Crystal & Space group & Method & Result \\
\hline
monoclinic In3Rh4Sc & #12 & DFT-PBEsol & conventional cell volume 258.1 Å³; number of formula units Z 2 \\
orthorhombic TiHf2GeO8 & #21 & DFT-r2SCAN & conventional cell volume 298.9 Å³; number of formula units Z 2 \\
rhombohedral Zr2CBi2 & #166 & r2SCAN+rVV10 & conventional cell volume (hexagonal axes, 15 atoms) 339.6 Å³ \\
cubic SnInSb & #216 & DFT-r2SCAN & conventional cell volume 387.6 Å³; number of atoms in the cell 12 \\
orthorhombic LuGeNO2 & #74 & DFT-r2SCAN & conventional cell volume 211.2 Å³; number of formula units Z 4 \\
hexagonal CoMnGe & #186 & DFT-r2SCAN & conventional cell volume 76.92 Å³; number of formula units Z 2 \\
monoclinic OsHBr6 & #12 & rev-vdW-DF2 & conventional cell volume (Z = 2) 419.6 Å³ \\
YNi2GeAs & I4mm & DFT-HSE06 & conventional cell volume (Z = 2) 157.4 Å³ \\
stibnite (diantimony trisulfide) & - & r2SCAN+rVV10 & conventional cell volume 494.2 Å³; number of formula units Z 4 \\
monoclinic SnPt2Ni8 & #12 & DFT-r2SCAN & conventional cell volume (Z = 2) 269.1 Å³ \\
rhombohedral InBPAs & #160 & r2SCAN+rVV10 & conventional cell volume (hexagonal axes) 219.0 Å³; number of formula units Z 3 \\
orthorhombic WNa5SbSe8 & #43 & r2SCAN+rVV10 & conventional cell volume (240 atoms) 6622 Å³; volume per atom 27.59 Å³ \\
K3LiU2Se6 & C2/m & r2SCAN+rVV10 & conventional cell volume 687.4 Å³; number of formula units Z 2 \\
tetradymite-type Sb2Te2Se & - & r2SCAN+rVV10 & conventional cell volume (hexagonal axes, 15 atoms) 465.8 Å³ \\
alpha-quartz silicon(IV) oxide & #154 & Tersoff (force field) & conventional cell volume 123.7 Å³; number of formula units Z 3 \\
Na4GaCl5 & C2/m & DFT-r2SCAN & conventional cell volume (Z = 2) 459.7 Å³ \\
orthorhombic MoV6Nb & #38 & DFT-r2SCAN & conventional cell volume (16 atoms) 229.3 Å³ \\
orthorhombic Cr2O3F & #38 & DFT-HSE06 & conventional cell volume 118.8 Å³; number of formula units Z 2 \\
monoclinic Zn2CaCs2Te4 & #12 & DFT-PBEsol & conventional cell volume 620.7 Å³; number of atoms in the cell 18; volume per atom 34.48 Å³ \\
NaLiAgSb & F-43m & PBEsol+D3(BJ) & conventional cell volume 291.9 Å³; number of atoms in the cell 16 \\
CuCd2GaTe4 & I-42m & DFT-r2SCAN & conventional cell volume (16 atoms) 497.0 Å³; volume per atom 31.06 Å³ \\
monoclinic Tm5B2O6F9 & #15 & DFT-r2SCAN & conventional cell volume 956.6 Å³; number of formula units Z 4 \\
Cu2HgPbSSe3 & Cm & OFR2 & conventional cell volume (16 atoms) 388.1 Å³ \\
hexagonal BaFBr & #187 & r2SCAN-L & conventional cell volume (3 atoms) 79.57 Å³ \\